Simulation summary

According to r²SCAN with HSE06 band edges, an interstitial hydrogen atom (Hᵢ) in Mg₃SeS₂ (space group No. 71) has a number of singly occupied orbitals in the +1 charge state of 0.00, a number of singly occupied orbitals in the 0 charge state of 1 and a number of singly occupied orbitals in the -1 charge state of 0.00.
According to r²SCAN with HSE06 band edges, Zn on Ag's site in Ag2ZnSiS4 (space group Pc) (site 2a at 0.23 0.32 0.75) has a number of singly occupied orbitals in the +1 charge state of 0.00, a number of singly occupied orbitals in the 0 charge state of 1 and a number of singly occupied orbitals in the -1 charge state of 0.00.
According to r²SCAN+rVV10 with HSE06 band edges, a selenium monovacancy (V_Se) in SrCa₂Se₃ (space group No. 164) (1b (0, 0, 0.5)) (remark: further charges may be stable) has a number of singly occupied orbitals in the +2 charge state of 0.00, a number of singly occupied orbitals in the +1 charge state of 1 and a number of singly occupied orbitals in the 0 charge state of 0.00.
According to r²SCAN with HSE06 band edges, interstitial As in chalcopyrite MgSiAs2 (space group I-42d) has a number of singly occupied orbitals in the +2 charge state of 1, a number of singly occupied orbitals in the +1 charge state of 0.00, a number of singly occupied orbitals in the 0 charge state of 1 and a number of singly occupied orbitals in the -1 charge state of 0.00.
At the r²SCAN+rVV10 with HSE06 band edges level, a substitutional aluminum impurity at the tin site (Al_Sn) in Li₂SnSe₃ (space group No. 9) shows a number of singly occupied orbitals in the +1 charge state of 0.00, a number of singly occupied orbitals in the 0 charge state of 1 and a number of singly occupied orbitals in the -1 charge state of 0.00.
According to r²SCAN with HSE06 band edges, Cl on O's site in PdSO4 (space group C2/c) (site 8f at 0.01 0.22 0.09) has a number of singly occupied orbitals in the +1 charge state of 0.00, a number of singly occupied orbitals in the 0 charge state of 1 and a number of singly occupied orbitals in the -1 charge state of 0.00.
At the r²SCAN with HSE06 band edges level, a substitutional lanthanum impurity at the calcium site (La_Ca) in CaMgSi₂O₆ diopside (remark: further charges may be stable) shows a number of singly occupied orbitals in the +1 charge state of 0.00 and a number of singly occupied orbitals in the 0 charge state of 1.
At the r²SCAN+rVV10 with HSE06 band edges level, a substitutional lithium impurity at the cadmium site (Li_Cd) in Mg₃CdTe₄ (space group No. 215) (remark: further charges may be stable) shows a number of singly occupied orbitals in the 0 charge state of 1 and a number of singly occupied orbitals in the -1 charge state of 0.00.